Compound & Symmetry & Theory & Remark & Bulk over shear modulus & Longitudinal sound speed [km/s] & Transverse sound speed [km/s] & Mean sound speed [km/s] & Debye temperature [K] & Minimum lattice thermal conductivity [W/(m K)] & lab value \\
\hline
monoclinic Ba$_6$RhN & No. 12 & r2SCAN+rVV10 & metallic, and in good metals electrons carry most of the heat & 1.84 & 2.34 & 1.32 & 1.46 & 124 & 0.22 & - \\
rhombohedral Ti$_4$Co$_3$ & No. 148 & r²SCAN & metallic, and in good metals electrons carry most of the heat & 1.83 & 6.10 & 3.43 & 3.82 & 473 & 1.2 & - \\
orthorhombic Sr$_4$Pt$_3$Ag & No. 25 & r²SCAN & metallic, and in good metals electrons carry most of the heat & 2.14 & 3.20 & 1.72 & 1.92 & 189 & 0.41 & - \\
Y2Pt4Al3Si & P-4m2 & r²SCAN & metallic, and in good metals electrons carry most of the heat & 2.87 & 4.68 & 2.28 & 2.57 & 292 & 0.75 & - \\
orthorhombic HfZr$_2$CoCu$_2$Al$_3$ & No. 38 & r²SCAN & metallic, and in good metals electrons carry most of the heat & 1.92 & 5.75 & 3.18 & 3.55 & 418 & 1.1 & - \\
Ca2Sc2Si2O & I4/mmm & r²SCAN & metallic, and in good metals electrons carry most of the heat & 1.36 & 7.26 & 4.42 & 4.89 & 532 & 1.2 & - \\
hexagonal Nb$_2$CuAl$_3$ & No. 194 & r²SCAN & metallic, and in good metals electrons carry most of the heat & 1.34 & 7.32 & 4.48 & 4.95 & 596 & 1.5 & - \\
monoclinic KCeP$_4$O$_{12}$ & No. 4 & r2SCAN+U & - & 1.36 & 5.25 & 3.19 & 3.53 & 436 & 1.1 & - \\
monoclinic Sc$_4$CTe$_2$S & No. 10 & r²SCAN & metallic, and in good metals electrons carry most of the heat & 1.45 & 5.91 & 3.54 & 3.92 & 431 & 0.98 & - \\
Zr4Rh3Pd & Pm & r²SCAN & metallic, and in good metals electrons carry most of the heat & 4.40 & 4.74 & 1.98 & 2.24 & 253 & 0.70 & - \\
orthorhombic Sc$_2$ZrPd$_4$Si$_4$ & No. 71 & r²SCAN & metallic, and in good metals electrons carry most of the heat & 1.88 & 6.27 & 3.50 & 3.89 & 460 & 1.2 & - \\
tetragonal Ca$_2$Pt$_3$ZnAl$_4$ & No. 115 & r²SCAN & metallic, and in good metals electrons carry most of the heat & 3.84 & 4.29 & 1.89 & 2.13 & 239 & 0.64 & - \\
tetragonal CdBe$_4$Te$_5$ & No. 119 & r2SCAN+rVV10 & - & 1.75 & 4.33 & 2.47 & 2.74 & 281 & 0.61 & - \\
tetragonal Y$_2$Pt$_3$AgGa$_4$ & No. 115 & r²SCAN & metallic, and in good metals electrons carry most of the heat & 4.35 & 4.04 & 1.70 & 1.92 & 215 & 0.59 & - \\
cubic praseodymium hexaboride & No. 221 & r²SCAN & metallic, and in good metals electrons carry most of the heat & 1.46 & 8.50 & 5.08 & 5.63 & 774 & 2.2 & Debye temperature = 780 K (diffraction, x-ray) \\
tetragonal magnesium indium telluride & No. 111 & r2SCAN+rVV10 & - & 2.03 & 3.11 & 1.69 & 1.89 & 172 & 0.34 & - \\
Ba2F5 & Ibam & r²SCAN & metallic, and in good metals electrons carry most of the heat & 2.28 & 4.34 & 2.28 & 2.55 & 296 & 0.75 & - \\
La5Al2 & Ibam & r²SCAN & metallic, and in good metals electrons carry most of the heat & 2.86 & 3.17 & 1.55 & 1.74 & 164 & 0.35 & - \\
orthorhombic Sc$_2$GaP & No. 63 & r²SCAN & metallic, and in good metals electrons carry most of the heat & 1.71 & 6.22 & 3.57 & 3.96 & 438 & 1.0 & - \\
orthorhombic Y$_2$NiPtGa$_4$ & No. 38 & r²SCAN & metallic, and in good metals electrons carry most of the heat & 1.92 & 4.69 & 2.60 & 2.90 & 331 & 0.81 & - \\
In3CrO6 & R-3 & r2SCAN+U & - & 2.48 & 6.41 & 3.28 & 3.68 & 475 & 1.4 & - \\
monoclinic Ti$_2$TaO$_6$ & No. 12 & r2SCAN+U & - & 1.80 & 8.18 & 4.62 & 5.14 & 695 & 2.0 & - \\
Sc6GeSb2Se3 & C2/m & r²SCAN & metallic, and in good metals electrons carry most of the heat & 1.56 & 5.25 & 3.09 & 3.42 & 362 & 0.80 & - \\
C16H18N4Na2O12V2 & P-1 & r2SCAN+rVV10 & - & 2.29 & 3.85 & 2.02 & 2.26 & 313 & 0.95 & - \\